Calculated properties

According to DFT (r2SCAN), HgBeSe2 (space group Pna21) has a linear pressure coefficient of Eg of 46.7 meV/GPa, a calculated band gap volume deformation potential of -2.94 eV, a calculated logarithmic volume derivative of the minimum direct bandgap of -2.94 eV and a modulus of hydrostatic compression of 63.0 GPa. At the hybrid DFT (HSE06) level, cadmium metaborate (CdB2O4) (space group I4/m) shows a lattice parameter along the a axis of 6.053 Å, a cell parameter along the c axis of 4.049 Å, a mass density of 4.434 g cm⁻³, a mean nearest-neighbor separation of 1.584 Å, a distance from boron to the closest atom in its first coordination shell of 1.477 Å and a distance from B to its farthest first-shell neighbor of 1.477 Å. According to HSE06 + spin-orbit coupling, holes in ordered Sr0.8Ca0.2S (space group I4/mmm) has a Seebeck coefficient (1e+18 cm⁻³ doping, 600 K) of 643 μV K⁻¹, a Seebeck coefficient (1e+19 cm⁻³ doping, 600 K) of 446 μV K⁻¹, a Seebeck coefficient (1e+20 cm⁻³ doping, 600 K) of 256 μV K⁻¹ and a Seebeck coefficient (1e+21 cm⁻³ doping, 600 K) of 107 μV K⁻¹. According to DFT (r2SCAN), AlCaGe (space group Pnma) has a ρ × λ (worst axis) of 53.2 ×10⁻¹⁶ Ω m². At the r2SCAN + spin-orbit coupling level, C16H13BrN2O3 (space group Cc) shows a magnitude of the valence-band spin splitting of 3 meV and a magnitude of the conduction-band spin splitting of 0.00 meV. At the DFT (r2SCAN) level, TiAg2TeO6 (space group R3) (at T = 300 K) shows an intragranular κ_lat along the a axis (grain size 100 nm) of 1.7 W/(m·K), a lattice thermal conductivity κL of an individual 100 nm crystallite along the b axis of 1.7 W/(m·K) and a c-axis κph within one 100 nm crystallite of 0.72 W/(m·K). According to DFT (r2SCAN), Al2Pd3Y (space group P6_3/mmc) has a distance between the nearest palladium and aluminum atoms of 2.53 Å and a distance between the nearest yttrium and palladium atoms of 2.95 Å. At the r2SCAN+rVV10 level, a NiSi(011)/CdF2(111) junction (remark: this method failed a lab check: work of separation) shows a work of interfacial separation of 1.03 J m⁻².